DFT results

According to r2SCAN, intermetallic EuFe4Al8 (No. 139) has a mean ε2 over 800–2500 nm (interband only, no Drude term) of 35.